Simulation summary

Within OFR2, B2 TiCo is found to have a μ_spin(Ti) of 0.09 Bohr magnetons and a μ_spin(Co) of 1.12 Bohr magnetons.